Computed values

| compound | space group | functional | remark | energy of mixing from Ta3W13 and Nb3W13 in the Amm2 structure [meV/atom] |
|---|---|---|---|---|
| Ta2NbW13 | Amm2 | SG4 | doubtful: it includes the strain energy of another functional's geometry | -1.858 |